In2AlN3 in Cmc2_1 (absolute temperature 600 K) was studied in r²SCAN, where its intragrain lattice thermal conductivity along a for a grain size of 100 nm equals 6.7 W/(m K), its κ_L ∥ b (within one 100 nm grain) equals 8.3 W/(m K) and its grain-interior phonon thermal conductivity parallel to c at 100 nm grain size equals 10 W/(m K).
a SrMg2Bi2(0001)/GaAs(111)B heterostructure was studied in r²SCAN+rVV10 with HSE06 band edges, where its conduction band offset ΔE_c (positive if lower in GaAs) equals -0.60 eV.
V3OF11 in P2_1 was studied in HSE06, where its highest V on-site moment magnitude within atom-centered spheres equals 0.75 μ_B.
BiInWSe5 in P2_1/c was studied in r²SCAN+rVV10, where its volumetric mass density equals 7.35 g/cm³, its ΔE vs. competing phases equals 42 meV per atom and its E_coh equals 3.92 eV per atom.
Na2MnP5O15 in P2_1/m was studied in r²SCAN+U, where its modulus of elasticity in shear equals 24.9 GPa, its Young's modulus equals 61.1 GPa, its ν equals 0.23, its volumetric mass density equals 2.74 g/cm³, its K equals 35.2 GPa and its universal anisotropy index (5G_V/G_R + K_V/K_R − 6) equals 0.72.
YNi2Sn in Pmma was studied in r²SCAN, where its reflectivity at 450 nm equals 50 %, its reflectivity at 550 nm equals 54 %, its reflectivity at 633 nm equals 57 % and its reflectivity at 650 nm equals 56 %.
Within PET-MAD-S 1.6 (machine-learned potential), RuCu2 in P-3m1 is found to have a lowest zone-center optical phonon frequency (negative if imaginary) of 99.74 cm⁻¹.
Within r²SCAN+rVV10, C6H14Cl2Na2O9S2 in C2/c is found to have a calculated VBM–CBM gap of 5.42 eV.
Rh4Si3As in Pm was studied in r²SCAN, where its per-atom electron population of the occupied As(4p) states equals 3.3 and its E_F-referenced center of mass of the occupied As 4p partial DOS equals -4.75 eV.
CaMg7Ag5 in Imm2 was studied in r²SCAN, where its formation energy per atom equals -0.17 eV per atom.
C4H14GaN in Pnma was studied in HSE06, where its calculated VBM–CBM gap equals 6.64 eV.
Within r²SCAN, Ba6IrPtAu2 in R3 is found to have a N(E_F) including spin-orbit coupling of 0.67 per eV per atom.